According to r2SCAN meta-GGA, TlKH2F4 in No. 97 has a volume of 14 Å³/atom.